Calculated properties

Q: What does r2SCAN+rVV10 give for Cr2TiTe4 in #12?
A: The Cr-projected ⟨ωph⟩ is 188 cm^-1, the Ti-projected ⟨ωph⟩ is 183 cm^-1 and the Te-projected ⟨ωph⟩ is 111 cm^-1.